Within r2SCAN+U, RbFeMo2O8 [P-3m1] is found to have an electrons per atom (filled shells, O 2p) of 4.8 and a band centre from the valence band top (filled shells, O 2p) of -1.86 eV.
A (100)-oriented surface of Br5ClCs2Ir [I4mm, tetragonal] (11.0 Å film) was studied in DFT (PBEsol), where its surface energy equals 0.1 J/m2.